Calculated properties

GFN1-xTB (tight binding) predicts that InGaAlAs₃ in #8 has a unit cell volume of 282.5 Å³, a number of atoms in the cell of 12 and a volume per atom of 23.54 Å³. r2SCAN predicts that Cr₄Se₃S in #3 has a unit cell volume of 149.8 Å³, a number of formula units Z of 1 and a volume per atom of 18.73 Å³. TM predicts that Li2GeF6 in P-31m has a cell volume V (Z = 1) of 85.71 Å³ and a volume per atom of 9.524 Å³. r2SCAN gives Ca₂YPt₄Ge₃ in #115 a unit cell volume of 201.6 Å³, a number of atoms in the cell of 10 and a volume per atom of 20.16 Å³. r2SCAN gives Ge₄SnSi₂C in #6 a volume of the conventional unit cell (8 atoms) of 161.9 Å³. r2SCAN-L predicts that Hf₂PdNiSi₂ in #160 has a volume of the conventional unit cell (hexagonal axes) of 309.4 Å³ and a number of atoms in the cell of 18. PET-OMat-S+D3(BJ) (machine-learned potential) predicts that SrYCuSTe₂ in #63 has a conventional cell volume (Z = 4) of 606.5 Å³ and a volume per atom of 25.27 Å³. PBEsol predicts that SrRu₂SiAs in #107 (remark: doubtful: it relaxed to a cell whose proportions differ from the given one's by over 8%) has a unit cell volume of 181.0 Å³ and a number of formula units Z of 2. PBE gives lanthanum orthotellurate in #164 a volume of the conventional unit cell of 116.3 Å³ and a number of atoms in the cell of 9. MACE-MPA-0 (machine-learned potential) gives Al4As3Bi in P-43m a conventional cell volume (Z = 1) of 203.1 Å³ and a volume per atom of 25.38 Å³. r2SCAN predicts that TiZnB in #164 has a cell volume (6 atoms) of 74.41 Å³. r2SCAN-L predicts that Ni2Cu in P-3m1 has a unit cell volume (3 atoms) of 32.97 Å³. PBEsol gives CsCl-type CuZr a unit cell volume of 33.88 Å³ and a number of formula units Z of 1. r2SCAN+rVV10 gives Li₂InAlS₄ in #82 a conventional cell volume of 335.4 Å³ and a number of formula units Z of 2. MACE-MPA-0 (machine-learned potential) gives TiNbN₂ in #187 a unit cell volume (Z = 1) of 40.64 Å³. HSE06 gives Na₂SrSnCl₆ in #146 a unit cell volume (hexagonal axes) of 865.8 Å³ and a number of atoms in the cell of 30.